First-principles data

With GGA-PBEsol, we obtain for B1 CdTe a unit cell volume (8 atoms) of 216.3 Å³.